Computed values

| Compound | Space group | Theory | Remark | Result |
|---|---|---|---|---|
| CGeLaZn2 | Cmcm | DFT-r2SCAN | - | unit cell volume (Z = 4) 350.7 Å³ |
| GeHf2O8Ti | Cmmm | DFT-r2SCAN | - | unit cell volume 267.7 Å³; number of formula units Z 2; volume per atom 11.16 Å³ |
| As6Ge6Mo3S15Se2Te5W8 | P3 | r2SCAN+rVV10 | - | unit cell volume (Z = 1) 974.2 Å³ |
| HfN6Nb5 | Cmmm | DFT-r2SCAN | - | unit cell volume 261.7 Å³; number of formula units Z 2 |
| simple cubic Sn | - | DFT-r2SCAN | - | unit cell volume 28.57 Å³; number of atoms in the cell 1 |
| AsGa2InSb2 | Imm2 | N12 | - | unit cell volume (Z = 2) 341.5 Å³ |
| BaCu2Ni | R3m | DFT-PBEsol | - | unit cell volume (hexagonal axes) 238.6 Å³; number of atoms in the cell 12 |
| Cd5SeTe4 | R3m | DFT (LDA) | - | unit cell volume (hexagonal axes) 969.4 Å³; number of formula units Z 3; volume per atom 32.31 Å³ |
| wurtzite MgTe | P6_3mc | mBEEF | - | unit cell volume (4 atoms) 135.0 Å³ |
| Cr3Si-type PtTi3 | - | DFT-PBE | - | unit cell volume 128.4 Å³; number of formula units Z 2 |
| O10PdPtSe4 | P-1 | rVV10 | - | unit cell volume (Z = 1) 237.5 Å³ |
| Ti3SiN2 | P63/mmc | DFT-r2SCAN | - | unit cell volume 135.6 Å³; number of atoms in the cell 12 |
| AlGaMgSSe2Te | P1 | DFT-PBEsol | - | unit cell volume (21 atoms) 541.9 Å³ |
| Cu3O | P6_322 | DFT-r2SCAN | - | unit cell volume (Z = 2) 89.22 Å³ |
| ZrNbSe4 | P-3m1 | PBE+D3(BJ) | - | unit cell volume 268.0 Å³; number of atoms in the cell 12 |
| K2AuBi | Cmcm | DFT (LDA) | - | unit cell volume (16 atoms) 509.5 Å³ |
| Ag3AuSr6 | P2_1/m | DFT-r2SCAN | - | unit cell volume (20 atoms) 733.8 Å³; volume per atom 36.69 Å³ |
| perovskite BaS3Zr | Pnma | optB88-vdW | - | unit cell volume 501.2 Å³; number of formula units Z 4 |
| Co3CuNb2 | R-3m | mBEEF | - | unit cell volume (hexagonal axes, 18 atoms) 224.0 Å³ |
| CoPd2RuSi8 | R-3m | DFT-PBE | - | unit cell volume (hexagonal axes) 542.1 Å³; number of formula units Z 3 |
| HfCo2 | Fd-3m | DFT-PBEsol | - | unit cell volume (24 atoms) 309.0 Å³ |
| MnCoS | F-43m | DFT-PBEsol | - | unit cell volume 152.8 Å³; number of formula units Z 4 |
| Ag3AuTa6 | Amm2 | EAM (force field) | doubtful: it relaxed to a cell whose proportions differ from the given one's by over 8% | unit cell volume 365.0 Å³; number of formula units Z 2 |
| CuRb2Se4Ta | Fddd | DFT-PBE | - | unit cell volume 2096 Å³; number of atoms in the cell 64; volume per atom 32.75 Å³ |
| Al3AsIn2Sb4 | Cm | DFT-PBEsol | - | unit cell volume 598.1 Å³; number of formula units Z 2; volume per atom 29.90 Å³ |
| AlAsGaP | R3m | DFT-r2SCAN | - | unit cell volume (hexagonal axes, 12 atoms) 259.1 Å³ |
| GaHf2Ni | P4/mmm | MACE-MPA-0 (machine-learned potential) | - | unit cell volume 68.78 Å³; number of formula units Z 1 |
| La3N7W2 | I4/mmm | DFT-r2SCAN | - | unit cell volume (24 atoms) 329.3 Å³ |
| Ag2SrZrO4 | C2/m | DFT-PBE | - | unit cell volume (Z = 2) 274.6 Å³; volume per atom 17.16 Å³ |
| O5Sr4Zn | I4 | DFT-r2SCAN | - | unit cell volume 319.0 Å³; number of formula units Z 2 |
| CaPdZn3 | Cmcm | DFT-r2SCAN | - | unit cell volume 366.6 Å³; number of atoms in the cell 20 |
| C6Nb5W | P-6m2 | SevenNet-l3i5 (machine-learned potential) | - | unit cell volume 138.8 Å³; number of formula units Z 1; volume per atom 11.57 Å³ |